DFT results

## lanthanum platinum sulfide La$_2$PtS [R$\bar{3}$m, #166]
r2SCAN+rVV10 results
g(E$_F$): 0.58 per eV per atom

## rubidium silver oxide Rb$_{11}$Ag$_3$O$_5$ [R$\bar{3}$m, #166]
r2SCAN+rVV10 results
633 nm reflectivity contrast between light polarizations: 25 points

## plutonium silicide Pu$_5$Si$_3$ [I4/mcm, #140]
r2SCAN meta-GGA results
net spin moment with SOC: 28.14 μB per formula unit

## sodium molybdenum fluoride Na$_3$MoF$_6$ [P2$_1$/c, #14]
r2SCAN+U results
net magnetization: 0.27 T

## nickel palladium selenide NiPdSe [Pnma, #62]
r2SCAN meta-GGA results
calculated bandgap energy: 0.00 eV

## cubic RbMgF$_3$, positive charge carriers (holes)
HSE06+SOC results
maximum power factor per unit relaxation time (PF/τ) at room temperature: 32 ×10¹⁰ W/(m K² s)
maximum power factor per unit relaxation time (PF/τ) at 600 K: 51 ×10¹⁰ W/(m K² s)
maximum power factor per unit relaxation time (PF/τ) at 900 K: 57 ×10¹⁰ W/(m K² s)

## Ni$_2$NbIn intermetallic [Fm$\bar{3}$m, #225]
r2SCAN meta-GGA results
Im ε$_{inter}$ at ħω = 0.5 eV: 33
Im ε$_{inter}$ at ħω = 0.75 eV: 34
Im ε$_{inter}$ at ħω = 1 eV: 28
Im ε$_{inter}$ at ħω = 1.25 eV: 17
Im ε$_{inter}$ at ħω = 1.5 eV: 12
Im ε$_{inter}$ at ħω = 2 eV: 20

## HfGe$_2$O$_6$ [C2/c, #15], substitutional Al on the Hf site
r2SCAN with HSE06 band edges results
PL band width W(300 K) for electron capture by the 0 state: 0.77 eV

## PuBO3 [P21/m]
r2SCAN+U results
magnitude of the Pu spin magnetic moment with spin-orbit coupling: 4.29 Bohr magnetons

## amorphous Ta$_{0.6}$Al$_{0.24}$Ge$_{0.16}$O$_{2.18}$
r2SCAN meta-GGA results
remark: a learned potential made the glass
static dielectric constant: 14.763

## NbV3Ru6 [P21/m]
r2SCAN meta-GGA results
g(E$_F$): 0.55 per eV per atom

## Sc$_2$O$_2$(SeO$_3$) [P2$_1$/c, #14]
r2SCAN shifted to the HSE06 gap results
direct optical absorption onset E$_{onset}$ at 1 μm⁻¹: 5.99 eV
calculated onset energy in excess of the band gap E$_g$: 0.16 eV
direct optical absorption onset E$_{onset}$ at 10 μm⁻¹: 6.18 eV
linear absorption coefficient (direct transitions, 589 nm): 0.00 per μm
limiting efficiency of a 0.5-micrometre-thick solar cell based on the direct absorption spectrum: 0.0 %